Task: estimate the PBEsol+DMFT result for tetragonal Ti₂HfNbC₄ [P4mm] (fixed Ti₂TaNbC₄ cell).
Answer: coefficient of the T-linear term in the electronic heat capacity 4.408 mJ/(mol K²)

Q: What does PBEsol+DMFT give for monoclinic Zr₃RuSi₃ [C2/m]?
A: The coefficient of the T-linear term in the electronic heat capacity is 7.161 mJ/(mol K²).

Task: estimate the r2SCAN, quasi-harmonic to first order, at constant pressure, with the electrons' part, if any result for Ti4Ta2C5 [C2/m].
Answer: constant-pressure heat capacity Cp at 300 K computed with the r2SCAN functional 199 J/(mol K)

Q: What does r2SCAN meta-GGA give for tetragonal YRhPtSi₂ [P4/nmm]?
A: The energy above the convex hull is 0.0 meV per atom, the E_coh per atom is 6.12 eV per atom, the DOS(EF) is 0.30 per eV per atom, the bare electronic specific heat coefficient γ is 3.50 mJ/(mol K²), the density is 8.79 g/cc and the ΔHf (incl. SOC) is -1.199 eV per atom.

Q: What does r2SCAN+U give for orthorhombic Y₂CrVO₈ [F222]?
A: The S_vib(100 K) is 54 J/(mol K), the S_vib(200 K) is 151 J/(mol K), the S_vib(298 K) is 232 J/(mol K), the S_vib(600 K) is 407 J/(mol K) and the S_vib(1000 K) is 551 J/(mol K).

Q: What does r2SCAN meta-GGA give for rhombohedral ordered Mg₂Ge₀.₅Sn₀.₅ [R3̄m]?
A: The S(298.15 K) is 93.72 J/(mol K).

Q: What does PBEsol+DMFT give for trigonal NiAuIn₂ [P3̄m1]?
A: The coefficient of the T-linear term in the electronic heat capacity is 4.220 mJ/(mol K²).

Task: estimate the PBEsol+DMFT result for Ca4Ni4Pb [C2/m].
Answer: coefficient of the T-linear term in the electronic heat capacity 17.244 mJ/(mol K²)

Task: estimate the PBEsol+DMFT result for tetragonal Pd₆NiBi [P4/mmm] (uniaxial strain ε = +2% along [001]).
Answer: coefficient of the T-linear term in the electronic heat capacity 27.944 mJ/(mol K²)

Q: What does r2SCAN meta-GGA give for monoclinic Sr₂La₁₄Cu₅Zn₃O₃₂ [Pm]?
A: The energy above the convex hull is 34 meV per atom, the E_coh per atom is 5.93 eV per atom, the DOS(EF) is 0.09 per eV per atom, the bare electronic specific heat coefficient γ is 11.8 mJ/(mol K²) and the density is 6.84 g/cc.

Q: What does r2SCAN meta-GGA give for tetragonal Nb₄ZnGa [P4/mcc]?
A: The energy above the convex hull is 75 meV per atom, the E_coh per atom is 5.18 eV per atom, the DOS(EF) is 0.66 per eV per atom, the bare electronic specific heat coefficient γ is 9.36 mJ/(mol K²) and the density is 8.31 g/cc.

Q: What does r2SCAN+U+rVV10 give for monoclinic K₂Co(CO₃)₂·4H₂O [P2₁/c]?
A: The S_vib(50 K) is 32 J/(mol K), the S_vib(100 K) is 104 J/(mol K), the S_vib(200 K) is 239 J/(mol K), the S_vib(298 K) is 347 J/(mol K), the S_vib(600 K) is 596 J/(mol K) and the S_vib(1000 K) is 821 J/(mol K).

Q: What does PBEsol+DMFT give for tetragonal CrRu₅Si₄ [P4/mmm] (remark: not the ground state)?
A: The coefficient of the T-linear term in the electronic heat capacity is 29.81 mJ/(mol K²).

Q: What does r2SCAN meta-GGA give for Th2Zn17-type Gd₂Fe₁₇?
A: The energy above the convex hull is 5 meV per atom, the E_coh per atom is 4.60 eV per atom, the DOS(EF) is 0.47 per eV per atom, the bare electronic specific heat coefficient γ is 21.3 mJ/(mol K²) and the density is 7.98 g/cc.
Experiment gives it a density of 8.024 g/cm³ (Th2Zn17 type, X-ray density).

Q: What does r2SCAN meta-GGA give for triclinic Ag₂Ga₂Al₃ [P1̄]?
A: The energy above the convex hull is 100 meV per atom, the E_coh per atom is 3.09 eV per atom, the DOS(EF) is 0.32 per eV per atom, the bare electronic specific heat coefficient γ is 5.18 mJ/(mol K²) and the density is 6.19 g/cc.

Task: estimate the r2SCAN meta-GGA result for tetragonal SrLaRh₅As₂ [P4/mmm].
Answer: energy above the convex hull 33 meV per atom, E_coh per atom 5.04 eV per atom, DOS(EF) 0.45 per eV per atom, bare electronic specific heat coefficient γ 9.54 mJ/(mol K²) and density 8.89 g/cc

Q: What does r2SCAN meta-GGA give for tetragonal Sc₂HfGaC [P4/mmm]?
A: The energy above the convex hull is 65 meV per atom, the E_coh per atom is 5.69 eV per atom, the DOS(EF) is 0.36 per eV per atom, the bare electronic specific heat coefficient γ is 4.30 mJ/(mol K²), the density is 6.63 g/cc and the ΔHf (incl. SOC) is -0.721 eV per atom.

Q: What does r2SCAN meta-GGA give for tetragonal Mg₃WRh₄ [P4/mmm]?
A: The energy above the convex hull is 99 meV per atom, the E_coh per atom is 4.73 eV per atom, the DOS(EF) is 0.54 per eV per atom, the bare electronic specific heat coefficient γ is 10.08 mJ/(mol K²), the density is 9.48 g/cc and the ΔHf (incl. SOC) is -0.371 eV per atom.

Q: What does r2SCAN meta-GGA give for orthorhombic Ni₂PdGe₂ [Immm]?
A: The energy above the convex hull is 107 meV per atom, the E_coh per atom is 4.49 eV per atom, the DOS(EF) is 0.41 per eV per atom, the bare electronic specific heat coefficient γ is 4.80 mJ/(mol K²) and the density is 9.08 g/cc.

Task: estimate the r2SCAN meta-GGA result for VMo5B4 [P4/m].
Answer: energy above the convex hull 13 meV per atom, E_coh per atom 6.27 eV per atom, DOS(EF) 0.44 per eV per atom, bare electronic specific heat coefficient γ 10.4 mJ/(mol K²) and density 8.61 g/cc

Q: What does r2SCAN meta-GGA give for monoclinic KGaCr₂O₈ [C2/m]?
A: The S_vib(50 K) is 26 J/(mol K), the S_vib(100 K) is 79 J/(mol K), the S_vib(200 K) is 178 J/(mol K), the S_vib(298 K) is 256 J/(mol K), the S_vib(600 K) is 427 J/(mol K) and the S_vib(1000 K) is 570 J/(mol K).

Q: What does r2SCAN+U give for monoclinic Ni₂Rh₃O₈ [C2/m]?
A: The energy above the convex hull is 124 meV per atom, the DOS(EF) is 0.40 per eV per atom, the bare electronic specific heat coefficient γ is 12.3 mJ/(mol K²) and the density is 6.51 g/cc.

Task: estimate the r2SCAN meta-GGA result for hexagonal CrMnAs [P6̄2m].
Answer: energy above the convex hull 34 meV per atom, E_coh per atom 3.49 eV per atom, DOS(EF) 0.22 per eV per atom, bare electronic specific heat coefficient γ 1.56 mJ/(mol K²) and density 6.37 g/cc

Task: estimate the r2SCAN meta-GGA result for rhombohedral SrMg₂Zn₉ [R3̄m].
Answer: energy above the convex hull 15 meV per atom, E_coh per atom 1.74 eV per atom, DOS(EF) 0.29 per eV per atom, bare electronic specific heat coefficient γ 8.3 mJ/(mol K²) and density 5.89 g/cc